cubic CaI8Na6 (#225) | r²SCAN+rVV10 | volume per atom 34.7 Å³ per atom